Computed values

sodium manganese(II) phosphate (space group Cmcm) by r²SCAN+U shifted to the HSE06 gap => refractive index at long wavelengths 1.66, electronic permittivity 2.76, refractive index at 589 nm 1.68, birefringence at long wavelengths 0.024, birefringence at 589 nm 0.026, Abbe number 63; vs observed: NaMnPO4 (natrophilite, Pnma): refractive index 1.674 (single crystal, at 589 nm, middle principal value, natural mineral, minor Fe for Mn)
Na4LiBiO5 (space group C2/m) by r²SCAN shifted to the HSE06 gap => refractive index at long wavelengths 1.85, electronic permittivity 3.44, refractive index at 589 nm 1.94, birefringence at long wavelengths 0.075, birefringence at 589 nm 0.088, onset of direct absorption at 1 per μm 3.09 eV
H8 La1 N4 Na1 (space group Cc) by r²SCAN shifted to the HSE06 gap => refractive index at long wavelengths 1.70, electronic permittivity 2.88, refractive index at 589 nm 1.73, birefringence at long wavelengths 0.022, birefringence at 589 nm 0.028, Abbe number 32
C4 Co1 K1 O4 (space group C2/c) by r²SCAN shifted to the HSE06 gap => refractive index at long wavelengths 1.77, electronic permittivity 3.14, refractive index at 589 nm 1.83, birefringence at long wavelengths 0.084, birefringence at 589 nm 0.095, Abbe number 19